DFT results

| Formula | Symmetry | Functional | Result |
|---|---|---|---|
| Ag$_{4}$TiTe$_{4}$ (silver titanium telluride) | I-42m | r2SCAN+rVV10 shifted to the HSE06 gap | calculated onset–gap separation (E$_{onset}$ − E$_{gap}$) 0.39 eV; direct-transition absorption onset at α = 10 × 10⁴ cm⁻¹ 2.07 eV; direct absorption coefficient at 589 nm 12 per μm; ideal solar cell efficiency for a 0.5 μm thick absorber with direct absorption only 19.1 % |
| C$_{10}$H$_{14}$N$_{3}$NaO$_{5}$S | P-1 | r2SCAN+rVV10 shifted to the HSE06 gap | calculated onset–gap separation (E$_{onset}$ − E$_{gap}$) 0.04 eV; direct-transition absorption onset at α = 10 × 10⁴ cm⁻¹ 3.51 eV; direct absorption coefficient at 589 nm 0.00 per μm; ideal solar cell efficiency for a 0.5 μm thick absorber with direct absorption only 1.2 % |
| CuI$_{2}$Br$_{4}$ | P1 | r2SCAN+rVV10 shifted to the HSE06 gap | calculated onset–gap separation (E$_{onset}$ − E$_{gap}$) 0.18 eV; direct-transition absorption onset at α = 10 × 10⁴ cm⁻¹ 1.11 eV; ideal solar cell efficiency for a 0.5 μm thick absorber with direct absorption only 25.8 % |
| ZnMo8O10 | I41 | r2SCAN+U shifted to the HSE06 gap | calculated onset–gap separation (E$_{onset}$ − E$_{gap}$) 0.17 eV; direct-transition absorption onset at α = 10 × 10⁴ cm⁻¹ 1.63 eV; direct absorption coefficient at 589 nm 21 per μm; ideal solar cell efficiency for a 0.5 μm thick absorber with direct absorption only 19.3 % |